First-principles data

According to HSE06 + SOC, valence-band holes in La$_{3}$SbN$_{2}$ (space group Pmmn) has a Seebeck coefficient at 900 K (doping 1e+18 per cm³) of 42 μV/K, a Seebeck coefficient at 900 K (doping 1e+19 per cm³) of 157 μV/K and a Seebeck coefficient at 900 K (doping 1e+20 per cm³) of 166 μV/K.

At the r2SCAN level, NiSiTe (space group R$\bar{3}$m) shows a shear modulus of 21 GPa and a Young's modulus of 54 GPa.

At the a dielectric-dependent hybrid + SOC level, the K$_{0.5}$Na$_{0.5}$TaO$_{3}$–LaScO$_{3}$ heterointerface on K$_{0.5}$Na$_{0.5}$TaO$_{3}$(001) shows a hole barrier from the first layer into the second of -0.216 eV, a theoretical first layer's gap of 3.946 eV and a theoretical second layer's gap of 6.212 eV.

According to r2SCAN, Ta5VPd4 (space group Cmmm) has a volume of 16.2 Å³/atom.

According to r2SCAN + SOC, conduction-band electrons in Sr$_{3}$Nb$_{2}$O$_{8}$ (space group R$\bar{3}$m) has a Seebeck coefficient at 300 K (doping 1e+18 per cm³) of -393 μV/K, a Seebeck coefficient at 300 K (doping 1e+19 per cm³) of -203 μV/K, a Seebeck coefficient at 300 K (doping 1e+20 per cm³) of -64 μV/K and a Seebeck coefficient at 300 K (doping 1e+21 per cm³) of -43 μV/K.

According to r2SCAN, SrCa$_{2}$Pd (space group Cmcm) has an elastic constant (C11) of 45.7 GPa, an elastic constant (C12) of 21.9 GPa, an elastic constant (C13) of 21.4 GPa, an elastic constant (C22) of 28.9 GPa, an elastic constant (C23) of 13.4 GPa and an elastic constant (C33) of 34.6 GPa.

At the DD-r2SCANH with spin-orbit coupling level, ordered Mg$_{0.75}$Zn$_{0.25}$Te (space group P$\bar{4}$3m) shows an excess of the least direct gap over the band gap by DD-r2SCANH of 0.00 eV.

At the r2SCAN level, Ba$_{8}$Pt$_{4}$Sc$_{3}$O$_{18}$ (space group Pm$\bar{3}$m) shows a hydrostatic bulk modulus of 114 GPa.